Calculated properties

| crystal | symmetry | theory | result |
|---|---|---|---|
| Sn2HgZnS4 | Cm | PBEsol | cell volume V 379.1 Å³; number of atoms in the cell 16 |
| SnGe5N8 | Pm | r2SCAN | unit-cell volume 182.0 Å³; number of formula units Z 1 |